DFT results

Task: estimate the r²SCAN result for DyPt₂Si₂ (1 0 3) (P4/nmm).
Answer: surface energy per unit area 1.43 J/m²

Task: estimate the PET-OMAD-S (machine-learned potential) result for LaIrIn₄ (0 0 1) (Pmma) (22.3 Å film).
Answer: surface energy per unit area 0.77 J/m²

Q: What does r²SCAN give for Y₃U₂O₁₀ (3 1 2̄) (C2/m)?
A: The surface energy per unit area is 0.94 J/m².

Q: What does r²SCAN give for the (100) surface of Sr8Bi4O17 (Cm) (remark: perhaps lowered by a distortion)?
A: The surface energy per unit area is 0.70 J/m².